At the PET-OMAD-S (machine-learned potential) level, GaZn₂CsSe₄ in I222 shows a ΔE_f of -0.64 eV/atom.
According to DFT (LDA), NbMoWReSe8 in Pmm2 has a ΔE_f of -0.61 eV/atom.